Task: estimate the r²SCAN result for YCuPO in P4/nmm.
Answer: absorption cross section per unit volume of a small sphere in water from 400 to 700 nm 7.9 μm²/μm³ and absorption cross section per unit volume of a small sphere in water from 700 to 1350 nm 19 μm²/μm³

Q: What does r²SCAN give for Ba2Ni3Si5 in Ibam?
A: The absorption cross section per unit volume of a small sphere in water from 400 to 700 nm is 16 μm²/μm³ and the absorption cross section per unit volume of a small sphere in water from 700 to 1350 nm is 6.1 μm²/μm³.

Task: estimate the r²SCAN result for CaZrCu4Al2 in P-6m2.
Answer: absorption cross section per unit volume of a small sphere in water from 400 to 700 nm 15 μm²/μm³ and absorption cross section per unit volume of a small sphere in water from 700 to 1350 nm 7.8 μm²/μm³

Q: What does r²SCAN give for SrPd6In6 in Immm?
A: The absorption cross section per unit volume of a small sphere in water from 400 to 700 nm is 20 μm²/μm³ and the absorption cross section per unit volume of a small sphere in water from 700 to 1350 nm is 4.7 μm²/μm³.

Q: What does r²SCAN give for Ti4Ge2CO in P-3m1?
A: The absorption cross section per unit volume of a small sphere in water from 400 to 700 nm is 16 μm²/μm³ and the absorption cross section per unit volume of a small sphere in water from 700 to 1350 nm is 4.8 μm²/μm³.

Task: estimate the r²SCAN result for ZrPt in Pnma.
Answer: absorption cross section per unit volume of a small sphere in water from 400 to 700 nm 14 μm²/μm³ and absorption cross section per unit volume of a small sphere in water from 700 to 1350 nm 5.4 μm²/μm³

Q: What does r²SCAN give for VAlAsO in P4/nmm?
A: The absorption cross section per unit volume of a small sphere in water from 400 to 700 nm is 11 μm²/μm³ and the absorption cross section per unit volume of a small sphere in water from 700 to 1350 nm is 3.7 μm²/μm³.

Task: estimate the r²SCAN result for LaIrSiP in P4/nmm.
Answer: absorption cross section per unit volume of a small sphere in water from 400 to 700 nm 10 μm²/μm³ and absorption cross section per unit volume of a small sphere in water from 700 to 1350 nm 4.6 μm²/μm³

Q: What does r²SCAN give for BaAg2Ga2 in P4/nmm?
A: The absorption cross section per unit volume of a small sphere in water from 400 to 700 nm is 29 μm²/μm³ and the absorption cross section per unit volume of a small sphere in water from 700 to 1350 nm is 4.3 μm²/μm³.

Q: What does r²SCAN+rVV10 give for Cs3Ag2BaBr9 in P-3m1?
A: The absorption cross section per unit volume of a small sphere in water from 400 to 700 nm is 5.8 μm²/μm³ and the absorption cross section per unit volume of a small sphere in water from 700 to 1350 nm is 20 μm²/μm³.

Task: estimate the r²SCAN result for ZnGa3Sn in P21/m.
Answer: absorption cross section per unit volume of a small sphere in water from 400 to 700 nm 6.3 μm²/μm³ and absorption cross section per unit volume of a small sphere in water from 700 to 1350 nm 1.6 μm²/μm³

Q: What does r²SCAN give for PdAuBi in Cmcm?
A: The absorption cross section per unit volume of a small sphere in water from 400 to 700 nm is 13 μm²/μm³ and the absorption cross section per unit volume of a small sphere in water from 700 to 1350 nm is 3.6 μm²/μm³.

Task: estimate the r²SCAN result for Fe2Pd2Pt in Immm.
Answer: absorption cross section per unit volume of a small sphere in water from 400 to 700 nm 12 μm²/μm³ and absorption cross section per unit volume of a small sphere in water from 700 to 1350 nm 5.4 μm²/μm³

Q: What does r²SCAN give for CoPdZn2 in P4/mmm?
A: The absorption cross section per unit volume of a small sphere in water from 400 to 700 nm is 22 μm²/μm³ and the absorption cross section per unit volume of a small sphere in water from 700 to 1350 nm is 6.2 μm²/μm³.

Task: estimate the r²SCAN result for Sr2Pt3AuIn4 in P-4m2.
Answer: absorption cross section per unit volume of a small sphere in water from 400 to 700 nm 28 μm²/μm³ and absorption cross section per unit volume of a small sphere in water from 700 to 1350 nm 4.6 μm²/μm³

Q: What does r²SCAN give for Pt2CuGe in Cmcm?
A: The absorption cross section per unit volume of a small sphere in water from 400 to 700 nm is 17 μm²/μm³ and the absorption cross section per unit volume of a small sphere in water from 700 to 1350 nm is 5.3 μm²/μm³.